Simulation summary

r²SCAN predicts that Y3Ni2Ge4 in C2/m has an unscreened plasma energy of the conduction electrons of 3.04 eV, a minimum unscreened ħω_p over polarizations of 2.13 eV, a lowest plasmon energy ħω_pl of 15.15 eV, a −Re(ε)/Im(ε) at a wavelength of 633 nm of 0.01, a solar absorptance αs (opaque) of 49 % and a visible light transmittance of a 10 nm film of 40 %. r²SCAN gives KScMo12S26 in P-6 a heat of formation of -1.02 eV per atom. r2SCAN+U predicts that HoCdMnScO6 in P21/c has a mass per unit volume of 6.99 g/cc and an energy relative to competing phases of 16 meV atom⁻¹. r2SCAN+rVV10 predicts that Na2InGa3I6 in C2/m has an average net Bader charge per Na atom of 0.87 e, an average net Bader charge per In atom of 0.62 e, an average net Bader charge per Ga atom of 0.56 e and an average net Bader charge per I atom of -0.67 e. r2SCAN+rVV10 predicts that Hg2SnS2Br2 in P21/c has a G of 9 GPa and a Young's modulus of 25 GPa. r²SCAN predicts that K2ZrV2O8 in P-3 has a mean Bader atomic volume of potassium of 20.9 Å^3, a mean Bader atomic volume of zirconium of 10.2 Å^3, a mean Bader atomic volume of vanadium of 7.5 Å^3 and a mean Bader atomic volume of oxygen of 17.9 Å^3. r²SCAN predicts that Cs2I3O8(IO3) in P63 has a computed lowest direct bandgap including spin-orbit interaction of 3.37 eV. r²SCAN gives Zr5Al3C in P63/mcm a superconducting energy gap of 1.1 meV, a relative width of the superconducting gap distribution of 110 %, a London penetration depth λL of 84 nm, a superconducting coherence length of 30 nm, a renormalized Sommerfeld coefficient γ0(1 + λep) of 32 mJ/(K² mol of formula units) and a sum of the spin-up and spin-down DOS at the Fermi energy of 0.69 per eV per atom. r²SCAN predicts that Cu4Te5O12Cl4 in P4/n has an elastic stiffness constant C16 of -0.1 GPa. r2SCAN+U+rVV10 predicts that CsTiBr4 in C2/c has a μ_0M_s of 0.052 T. r2SCAN+rVV10 predicts that C14H22Cl4N2NiO10 in P-1 has a me*[100] of 15 m_0. r²SCAN predicts that Sr2CoN2 in C2/m has an elastic stiffness constant C44 of 19.8 GPa, an elastic stiffness constant C55 of 23.2 GPa, an elastic stiffness constant C66 of 23.5 GPa, an elastic stiffness constant C15 of 8.0 GPa, an elastic stiffness constant C25 of -4.4 GPa and an elastic stiffness constant C35 of 19.1 GPa. r²SCAN gives Sr2CaNbO6 in C2/m a d ln M/d ln V of 0.30 and a K of 111 GPa. r²SCAN gives Li3B7O12 in P-1 a clamped-ion dielectric permittivity ε(∞) of 2.45, an ionic part of the relative permittivity of 3.09, a refr. index of 1.56, a birefringence Δn of 0.050, a sub-bandgap reflectance of 0.048 and an electronic polarisability of 16.0 Å³ per formula unit. r²SCAN predicts that BaPbLa2Ni2Ru2O12 in R3 has a largest local moment of 1.61 μ_B, a μ_0M_s of 0.00 T and an energy by which FM order is favored over the best competing order of -26.7 meV per magnetic atom. In experiments on SiO2 (C2221), the density is 2.26 g/cm³ (α-tridymite, natural mineral). In experiments on SiO2 (phase not stated), the cohesive energy is 1861.3 kJ/mol (atomization enthalpy from thermochemical formation enthalpies). r²SCAN gives SiO2 in C2221 an E above hull of 9 meV atom⁻¹, an atomization energy per atom of 6.46 eV per atom and a mass per unit volume of 2.23 g/cc. r²SCAN gives a (133) slab of Nd3WCr2B12 in Cmmm a specific surface energy of 2.24 J/m2. r²SCAN gives Na3MoO3N in Pmn21 a hole eff. mass (c direction) of 5.8 m_0, a hole effective mass along a of 12 m_0 and a hole effective mass along b of 21 m_0. r2SCAN+U gives CdCoTeO6 in P-31c a n(Cd 4d) per atom summed over filled states of 9.9, an occupied Cd 4d band centre relative to the VBM of -5.92 eV, a n(Co 3d) per atom summed over filled states of 6.9, an occupied Co 3d band centre relative to the VBM of -3.51 eV, a n(Te 5s) per atom summed over filled states of 0.7 and an occupied Te 5s band centre relative to the VBM of -9.43 eV. As measured, unstrained Cu2ZnSnS4 (kesterite, I-4) has a = 5.427, c = 10.84 Å and a density of 4.564 g/cm³ (300 K, X-ray). HSE06 gives Cu2ZnSnS4 in I-4 (ε_[110] = -2.4%, uniaxial) a c-axis length of 11.03 angstrom, a mass per unit volume of 4.567 g/cc, a mean nearest-neighbor separation of 2.335 angstrom, a minimum first-shell coordination distance d_min of Zn of 2.343 angstrom, a distance from Zn to its farthest first-shell neighbor of 2.348 angstrom and a mean lateral strain ε_lat of 0.719 %. r2SCAN+U gives ZnCrSnF6 in Cc a Weiss constant θ of 0.45 K. r2SCAN+rVV10 shifted to the HSE06 gap predicts that Rb2TeI2Br4 in I4/m has a refractive index in the long-wavelength limit of 2.30, a clamped-ion dielectric permittivity ε(∞) of 5.27, a n at 589 nm of 2.62, an optical anisotropy Δn in the long-wavelength limit of 0.260, a 589 nm birefringence of 0.534 and a direct-transition absorption onset at α = 1 × 10⁴ cm⁻¹ of 2.64 eV. r²SCAN gives Y2Rh3CuGa4 in P-4m2 an unscreened plasma energy of the conduction electrons of 4.35 eV, a minimum unscreened ħω_p over polarizations of 3.06 eV, a lowest plasmon energy ħω_pl of 14.47 eV, a −Re(ε)/Im(ε) at a wavelength of 633 nm of 0.57, a solar absorptance αs (opaque) of 36 % and a visible light transmittance of a 10 nm film of 35 %. r2SCAN with spin–orbit coupling predicts that hole transport in Ag3Ga(PO4)2 in C2/m has a S at carrier concentration 1e+18 cm⁻³ and T = 600 K of 792 μV K⁻¹, a S at carrier concentration 1e+19 cm⁻³ and T = 600 K of 594 μV K⁻¹, a S at carrier concentration 1e+20 cm⁻³ and T = 600 K of 395 μV K⁻¹ and a S at carrier concentration 1e+21 cm⁻³ and T = 600 K of 194 μV K⁻¹. r2SCAN+rVV10 with dielectric-dependent hybrid r2SCAN band edges gives I-42d MgGeP2(101)/I-42d CuAlSe2(101), lattice match 2 (remark: this method missed its lab check) a ΔEc (film relative to the substrate) of -0.38 eV. r2SCAN with spin–orbit coupling predicts that Ba2ZnSbN in P21/m (remark: The undoped crystal's own electrons and holes change the coefficient by 10 μV/K or more up to 10¹⁸ per cm³ at 600 K and up to 10¹⁹ at 900 K, and the second set's often at heavier doping and lower temperature too. Those values hang on the gap, and on giving electrons and holes the same relaxation time. r2SCAN usually makes a gap too narrow. HSE06 gives these bands a gap of 0.96 eV) has a ni(300 K) of 2.3e+14 per cm³, a ni(600 K) of 2.7e+17 per cm³ and a ni(900 K) of 3.6e+18 per cm³. SevenNet-l3i5 (machine-learned potential) predicts that AgPAsN in C2 (C2 order with 36% unlike pairs) (remark: doubtful: the cells may differ in a second way, such as a distortion that only some of them made, so their differences needn't come from the stated change) has an energy per atom referenced to the I212121 atomic arrangement of -80.02 meV atom⁻¹. r2SCAN+rVV10 with HSE06 band edges predicts that R-3m NaLuS2(0001)/P-6m2 InSe(0001) has a ΔEv (film relative to the substrate) of 0.919 eV and a ΔEc (film relative to the substrate) of 3.07 eV. HSE06 gives MgScRhO4 in Imma a computed energy gap of 2.87 eV. r2SCAN with spin–orbit coupling gives In2ThSnTe4 in P2/m a spin splitting ΔEVB of 0.00 meV, a linear spin-splitting coefficient for holes of 0.00 eV Å, a spin splitting ΔCB of 0.00 meV and a spin-splitting parameter α of the conduction band of 0.00 eV Å. r²SCAN gives Ti4Ag3 in I4/mmm a L* of 83, a CIELAB red-green coordinate a* of -1, a colour coordinate b* of 0.00 and a chroma in the CIE L*a*b* colour space of 1. r²SCAN predicts that K4NaHg3F12 in Im-3m has a heat of formation of -2.23 eV per atom.